First-principles data

Calculations on Na5TlGa4 (I4_1/a) with r²SCAN yield a density of 4.73 g/cm³, an energy above competing phases of 72 meV/atom, a cohesive energy of 1.99 eV/atom and a states at Fermi level of 0.13 per eV per atom. With r²SCAN, we obtain for Pt3CuAl8 (Pm-3m) a width of the clear window above the lowest plasmon of 0.00 eV, a width of the hyperbolic range of photon energy of 0.00 eV, a chroma C* of 40, a lightness L* of 92, a redness a* of -8 and a yellowness b* of 39. Calculations on AgF3 (C2/c) (NM calculation) with r²SCAN yield a density of 4.79 g/cm³ and a cohesive energy of 2.53 eV/atom. Calculations on BiHB2O5 (P1) with r2SCAN, static, by perturbation theory yield a powder's static d of 3.75 pm/V and a largest static d for like polarisations of 5.95 pm/V. Calculations on Tl2Hg3Se3S (C2) with r2SCAN+rVV10 yield a calculated band gap of 1.43 eV. With r²SCAN, we obtain for double perovskite Sr2InIrO6 a largest atomic moment of 0.83 μB, a magnetisation of 0.00 T and a lead of parallel spins over the best other order of -8 meV per magnetic atom. Calculations on AgCuAl2 (P-6m2) with EAM (force field) (remark: doubtful: it relaxed to a cell whose proportions differ from the given one's by over 8%) yield a lowest optical phonon at the zone centre (negative if imaginary) of 54.26 cm⁻¹. With r²SCAN, we obtain for Hf4ReOs4Sn (R-3m) a density of 17.38 g/cm³, an energy above competing phases of 112 meV/atom, a cohesive energy of 7.38 eV/atom and a states at Fermi level of 0.55 per eV per atom. With r²SCAN, we obtain for CaZn2P2 (P-3m1) a bulk modulus of 74 GPa. With r2SCAN+U, we obtain for MnPd2O4 (I4_1/amd) a magnetic moment of 0.43 μB/atom. With r2SCAN+rVV10, we obtain for ScInSe3 (R3m) a calculated band gap of 1.37 eV. Calculations on TlScF4 (P4/mmm) with r²SCAN (remark: doubtful) yield a hole mass (harmonic mean over directions) of 1.493 m_e. Calculations on CaNiSi2 (Cmcm) with r²SCAN yield a magnetic moment of 0.00 μB/atom. With r²SCAN, we obtain for Na3BiOsVO8 (P1) a largest atomic moment of 1.28 μB, a magnetisation of 0.00 T and a lead of parallel spins over the best other order of -13 meV per magnetic atom. With r2SCAN+rVV10, we obtain for Sr2ZnO2Br2 (I4/mmm) a magnetic moment of 0.00 μB/atom. With LDA, we obtain for B2 CoAl (Pm-3m) (-1% uniaxial strain along [001]) (remark: doubtful) a mean Fermi velocity of 2.969 10⁵ m/s. Calculations on CsSrI3 (Cmcm) with r2SCAN+rVV10 yield a volume of 46.5 Å³/atom. Calculations on CdCN2 (R-3m) (at 20 GPa) with LDA yield a calculated band gap of 2.00 eV. Calculations on Y2Mg7S10 (C2/m) with HSE06 yield a calculated least direct gap of 3.48 eV and a density of 2.98 g/cm³. With r²SCAN, we obtain for RbNaMoO4 (I-4) an energy above competing phases of 44 meV/atom. Calculations on the (011) Ba2Pd2Cd surface (Immm) with r²SCAN yield a work function of 2.13 eV. With r²SCAN, we obtain for Lu2Zr2N (P-3m1) a formation energy of -0.74 eV/atom. Calculations on MAX-phase Ti2CGe (ε_[0001] = +1.5%, uniaxial) with LDA (VWN) (remark: doubtful) yield a density of states within about 0.2 eV of the Fermi level of 0.396 states/eV per atom. Calculations on BN (P-6m2) with LDA (remark: doubtful) yield a hole mass (harmonic mean over directions) of 0.879 m_e.